Simulation summary

Formula	Space group	System	Method	Remark	Result
Zn2GeSiN4	P21	O on N's site, site 2a at 0.06 0.34 0.9	r²SCAN with HSE06 band edges	-	donor level (0/1+) above E_v 4.12 eV; donor level (0/1+) below E_c 0.04 eV
Ga2TeS2	Cc	Mg on Ga's site, site 4a at 0.15 0.41 0.48	r²SCAN+rVV10 with HSE06 band edges	further charges may be stable	acceptor level (1-/0) above E_v 0.52 eV; acceptor level (1-/0) below E_c 2.01 eV
NiAs-type magnesium telluride	P6₃/mmc	hydrogen interstitial defect (Hᵢ)	DFT-HSE06	-	transition level (1-/1+) above E_v 1.34 eV; transition level (1-/1+) below E_c 0.17 eV
orthorhombic hafnium dioxide	Pca2₁	tantalum–strontium defect pair (TaHf–SrHf)	DFT-r2SCAN	the host may rearrange around Sr_Hf–Ta_Hf(+1)	transition level (1-/1+) above E_v 0.22 eV